Formula	Space group	Theory	Orbital-resolved DOS at EF for Bi 6s (eV⁻¹ per Bi atom)	Orbital-resolved DOS at EF for Bi 6p (eV⁻¹ per Bi atom)	Orbital-resolved DOS at EF for Se 4p (eV⁻¹ per Se atom)	Orbital-resolved DOS at EF for S 3p (eV⁻¹ per S atom)
Bi5Se5S2	C2/m, No. 12	r2SCAN+rVV10	0.006	0.52	0.076	0.081